DFT results

RbMnSeCl6 in P1, triclinic; r2SCAN+U+rVV10; E above hull: 157 meV per atom; calculated density: 2.79 g/cm3
CaMg14Zr in P4/mmm; DFT (r2SCAN); heat of formation: 0.02 eV/atom
BaPd2Cu3 in P6/mmm; DFT (r2SCAN); main component Vzz of the EFG tensor at Ba: 12.2 ×10²¹ V/m²; Ba-site field-gradient asymmetry parameter: 0.00; magnitude of e²qQ/h at the Ba site: 69.4 MHz; highest-frequency Ba NQR line: 34.7 MHz; main component Vzz of the EFG tensor at Pd: -8.47 ×10²¹ V/m²; Pd-site field-gradient asymmetry parameter: 0.00
YCoIn5 in P4/mmm, tetragonal, neutral In-on-Y antisite, 28-atom cell, μi = μi(pure element); PET-OMat-S (machine-learned potential); E_form: 2.72 eV
MgCd3S4 in P-43m; r2SCAN+rVV10; elastic stiffness C11: 74.4 GPa; elastic stiffness C12: 56.3 GPa; elastic stiffness C44: 25.9 GPa
YPdCu in Cmcm, orthorhombic; DFT (r2SCAN); average Bader volume of Y: 15.5 Å^3; average Bader volume of Pd: 23.6 Å^3; average Bader volume of Cu: 16.7 Å^3
Y3Si2 in P4/mbm, tetragonal; DFT (PBEsol); near-Fermi-level density of states (DOS, window half-width ≈ 0.2 eV): 0.849 states/eV per atom; Hill shear modulus: 49.80 GPa; polycrystalline Young's modulus (Hill): 123.9 GPa; elastic modulus C11: 167.4 GPa; elastic modulus C12: 42.33 GPa; elastic modulus C13: 49.93 GPa
Li2CuSbS4 in Pc, monoclinic; DFT (r2SCAN) (remark: doubtful: it includes the strain energy of another functional's geometry); energy of mixing ΔE_mix (reference states: Cu3SbS4 and Li3SbS4, both in space group Pmn21): 1.379 meV per atom